{"formula": "Ti₂Re", "sg": "P3̄m1, #164", "xc": "RPBE", "remark": "−2.56 eV on another face", "adsorption energy of N by RPBE [eV]": -2.07}